Computed values

At the r²SCAN+rVV10 level, melt-quenched amorphous Sn–Se (6 at.% Sn and 94 at.% Se) (remark: a learned potential made the glass) shows a ρ of 4.336 g cm⁻³, a Young's modulus (Y) of 12.001 GPa, a mean coordination number of 2.133, a mean nearest-neighbour bond distance of 2.408 angstrom and a ΔE$_{f}$ of 0.027 eV atom⁻¹. According to r²SCAN+rVV10 shifted to the HSE06 gap, SrMg$_{3}$Cl$_{8}$ [R$\bar{3}$m, No. 166] has a photon energy at which the direct absorption coefficient reaches 1 μm⁻¹ of 6.55 eV, a calculated absorption onset energy minus bandgap of 0.06 eV, a photon energy at which the direct absorption coefficient reaches 10 μm⁻¹ of 7.64 eV, an absorption coefficient at 589 nm from direct transitions of 0.00 per μm and a η$_{max}$ of an ideal 0.5 μm thick solar cell (direct transitions only) of 0.0 %. According to HSE06+SOC, n-type carriers in CdAs$_{2}$ (cadmium diarsenide) [I4$_{1}$22, No. 98] has an absolute Seebeck coefficient S(T = 900 K) at doping level N = 1e+18 cm⁻³ of -505 μV/K, an absolute Seebeck coefficient S(T = 900 K) at doping level N = 1e+19 cm⁻³ of -324 μV/K and an absolute Seebeck coefficient S(T = 900 K) at doping level N = 1e+20 cm⁻³ of -150 μV/K. At the r2SCAN meta-GGA level, a neutral oxygen vacancy in La$_{2}$HgO$_{4}$ [C2/m, No. 12] shows a net moment change per monovacancy (ΔM$_{vac}$) of 0.00 μ_B.